Calculated properties

GaSnMoO6 [No. 102]; HSE06; sizes of the largest moments within atomic spheres (Mo): 0.54 μB
Ba6Rh5O15 [No. 155]; HSE06; sizes of the largest moments within atomic spheres (Rh): 0.55 μB
SrV(PO4)2 [No. 12]; HSE06; sizes of the largest moments within atomic spheres (V): 0.79 μB
FrCoAlF6 [No. 74]; HSE06; sizes of the largest moments within atomic spheres (Co): 2.65 μB